First-principles data

formula & symmetry & functional & remark & result & experiment \\
\hline
RaCuAmS3 & Cmcm & DFT (r2SCAN) & - & energy above hull 0.0 meV/atom; cohesive energy 4.50 eV/atom; states at Fermi level 0.44 per eV per atom; unenhanced Sommerfeld coefficient 6.24 mJ/(mol K²); density 7.02 g/cm³; formation energy with spin-orbit coupling -1.772 eV/atom & - \\
raspite (WPbO4) & P21/c & DFT (r2SCAN) & - & vibrational entropy (50 K) 23.4 J/(mol K); vibrational entropy (100 K) 56.4 J/(mol K); vibrational entropy (200 K) 111.0 J/(mol K); vibrational entropy (298 K) 153.6 J/(mol K); vibrational entropy (600 K) 243.6 J/(mol K); vibrational entropy (1000 K) 316.2 J/(mol K) & WPbO4 (I41/a): standard entropy = 167.4 J/(mol K) (298 K) \\
GaNi9Ge2 & P4/mmm & DFT (r2SCAN) & - & energy above hull 0.0 meV/atom; cohesive energy 4.63 eV/atom; states at Fermi level 0.58 per eV per atom; unenhanced Sommerfeld coefficient 16.4 mJ/(mol K²); density 9.31 g/cm³ & - \\
CuLiF4 & P21/c & DFT (r2SCAN) & - & vibrational entropy (50 K) 10.2 J/(mol K); vibrational entropy (100 K) 37.8 J/(mol K); vibrational entropy (200 K) 93.6 J/(mol K); vibrational entropy (298 K) 138.6 J/(mol K); vibrational entropy (600 K) 231.6 J/(mol K); vibrational entropy (1000 K) 305.4 J/(mol K) & - \\
Cu2KCs2Cl6 & C2/m & r2SCAN+U+rVV10 & - & energy above hull 64 meV/atom; states at Fermi level 0.55 per eV per atom; unenhanced Sommerfeld coefficient 14.2 mJ/(mol K²); density 3.13 g/cm³ & - \\
amorphous Sb31As26Se32Te11 & - & r2SCAN+rVV10 & a learned potential made the glass & vibrational entropy at 300 K 5.36 k_B per atom; zero-point energy 22.3 meV/atom & - \\
YTeO4F & C2/m & DFT (r2SCAN) & - & isochoric heat capacity (50 K) 32.2 J/(mol K); isochoric heat capacity (100 K) 72.8 J/(mol K); isochoric heat capacity (200 K) 115.5 J/(mol K); isochoric heat capacity (298 K) 136.5 J/(mol K); isochoric heat capacity (600 K) 161.7 J/(mol K); isochoric heat capacity (1000 K) 169.4 J/(mol K) & - \\
Ru4Mn2ScHf5 & I4/mmm & PBEsol+DMFT & - & electronic heat capacity coefficient γ 40.20 mJ/(mol K²) & - \\